First-principles data

Formula	Space group	Case	Theory	Result
BGaO4Sn	Pnma	for T = 600 K	r²SCAN	phonon thermal conductivity in the a direction inside one 100 nm grain 1.7 W m-1 K-1; phonon thermal conductivity in the b direction inside one 100 nm grain 3.0 W m-1 K-1; κ_L along c in a single 100 nm grain 1.7 W m-1 K-1
Pt2Se5TeTi	Cm	under 3 GPa pressure	rVV10	lowest optical-branch frequency at the BZ center (negative for an imaginary mode) 46.51 1/cm